{"compound": "antiperovskite Sm3AlC", "method": "PBEsol", "PBEsol band gap excluding f states (at the Hubbard-I valence) [eV]": 0.0}
{"compound": "tetragonal Ce1 Cl1 O1", "space_group": "P4/nmm", "method": "PBEsol", "PBEsol band gap excluding f states (at the Hubbard-I valence) [eV]": 4.7}
{"compound": "monoclinic Na1 O6 Si2 Yb1", "space_group": "C2/c", "method": "PBEsol", "PBEsol band gap excluding f states (at the Hubbard-I valence) [eV]": 4.9}
{"compound": "orthorhombic UCoSi2 (uranium cobalt silicide)", "space_group": "Cmcm", "method": "PBEsol", "PBEsol band gap excluding f states (at the Hubbard-I valence) [eV]": 0.0}